Calculated properties

When orthorhombic HoMoC2 (holmium molybdenum carbide) (Pnma) is calculated with DFT (r2SCAN), the volume-normalized absorption cross section of a small nanosphere in water (400–700 nm) is 14 μm²/μm³ and the volume-normalized absorption cross section of a small nanosphere in water (700–1350 nm) is 5.8 μm²/μm³.
We ran r2SCAN with HSE06 band edges on Y on Hf's site in monoclinic HfO2 (P21/c) and found that its transition level ε(0/1-) measured from the VBM is 0.76 eV and its transition level ε(0/1-) measured down from the CBM is 4.93 eV.
We ran DFT-PBEsol on FeB-type HfSi (Pnma) and found that its K_0 is 162 GPa.
When a zinc-on-silver substitution (site 1 of 2) in tetragonal Ag2TlAlS4 (silver thallium aluminum sulfide) (I-4) (1 of 8 replaced) is calculated with DFT (r2SCAN), the substitution energy is -0.71 eV.
When monoclinic Na2PbNpBr8 (sodium lead neptunium bromide) (P2/m) is calculated with r2SCAN+rVV10 shifted to the HSE06 gap, the calculated energy difference ΔE (absorption onset minus band gap) is 0.09 eV, the photon energy hν at the 10 per micron onset of direct absorption is 4.64 eV, the direct optical absorption coefficient α at λ = 589 nm is 0.73 per μm and the maximum theoretical PV efficiency for a 0.5-micrometer-thick absorber (direct absorption only) is 20.0 %.
When a neutral aluminum vacancy defect in tetragonal Pu-Fe-Al compound Pu4Fe3Al16 (P4/mmm) (Wyckoff 4j, x = 0.28, y = 0.28, z = 0, aluminum-rich growth) is calculated with DFT (r2SCAN) (remark: ends as Fe on Al's site beside a vacancy of Fe), the defect formation energy is 1.59 eV.
We ran r2SCAN shifted to the HSE06 gap on ZnV2O6 (P-31m) and found that its photon energy hν at the 1 per micron onset of direct absorption is 2.87 eV, its calculated energy difference ΔE (absorption onset minus band gap) is 0.11 eV, its photon energy hν at the 10 per micron onset of direct absorption is 3.07 eV, its direct optical absorption coefficient α at λ = 589 nm is 0.00 per μm and its maximum theoretical PV efficiency for a 0.5-micrometer-thick absorber (direct absorption only) is 5.8 %.
When triclinic BO3S3Y3 (P-1) is calculated with DFT (r2SCAN), the calculated bandgap energy is 1.95 eV.
When rhombohedral K4HgAs2 (potassium mercury arsenide) (R-3m) is calculated with r2SCAN+rVV10, the average on-site IFC (K) is 25 N/m, the average on-site IFC (Hg) is 107 N/m and the average on-site IFC (As) is 80 N/m.
We ran Boltzmann equation in the hybrid HSE06 on SrCa3O4 (C2/m) (temperature: 300) and found that its HSE06-BTE ⟨κ_l⟩ at 300 K is 7.40 W/(m K), its lowest principal lattice thermal conductivity (LTC) at 300 K from an HSE06 phonon BTE calculation is 6.25 W/(m K), its anisotropy factor κ_lat(max)/κ_lat(min) at T = 300 K from the BTE with the HSE06 hybrid functional is 1.41, its phonon ⟨Γ/ω⟩ at 300 K (HSE06, BTE) is 2.12 % and its coherence (tunnelling) conductivity normalised to total κ_L at 300 K (HSE06 + BTE) is 4.66 %.
We ran r2SCAN+rVV10 on cubic HfRu (111) on top of rhombohedral RbDyS2 (10-14) and found that its closest atomic contact across the interface is 2.38 angstrom and its interfacial dipole energy is 1.79 eV.
We ran DFT-PBEsol on rhombohedral Sr-Ag-Ga compound SrAg2Ga (R-3m) (uniaxial [1-100] strain of +1.6%) and found that its DOS within ~0.2 eV of E_F is 0.494 states/eV per atom, its avg. Fermi velocity v_F is 6.806 10⁵ m/s, its E_strain is 1.601 meV atom⁻¹ and its σ (uniaxial, tension positive) is 1.334 GPa.
We ran DFT (r2SCAN) on orthorhombic Y-Rh-Ir-Al compound Y2RhIrAl (Imm2) and found that its volume-normalized absorption cross section of a small nanosphere in water (400–700 nm) is 15 μm²/μm³ and its volume-normalized absorption cross section of a small nanosphere in water (700–1350 nm) is 5.9 μm²/μm³.
We ran r2SCAN+rVV10 on orthorhombic WTaTe4 (tungsten tantalum telluride) (Cmm2) and found that its cell volume per atom is 27.0 Å^3/atom.
When orthorhombic Sc-Zr-Al compound Sc3Zr2Al (Cmmm) is calculated with DFT (r2SCAN), the shear modulus of elasticity is 43.6 GPa, the elastic modulus (E) is 109 GPa, the Poisson's ratio is 0.25, the ρ_calc is 4.26 g/cm3, the bulk modulus is 74.1 GPa and the universal anisotropic index is 1.0.
We ran DFT (r2SCAN) on tetragonal Cu2In2Pd2TiZr (P-4m2) and found that its bare conduction-electron plasma energy E_p is 3.47 eV, its minimum unscreened ħω_p over polarizations is 3.40 eV, its energy of the lowest plasmon mode is 13.22 eV, its fraction of incident sunlight absorbed by an opaque specimen is 49 %, its visible light transmittance of a 10 nm film is 33 % and its hyperbolic spectral bandwidth Δ(ħω) is 0.00 eV.